| formula | symmetry | functional | remark | E_mix (ref. Zr2Si and Ti2Si, both I4/mcm) [meV per atom] |
|---|---|---|---|---|
| ordered Zr0.5Ti1.5Si | Fmm2 | TM | doubtful: it includes the strain energy of another functional's geometry | 36.28 |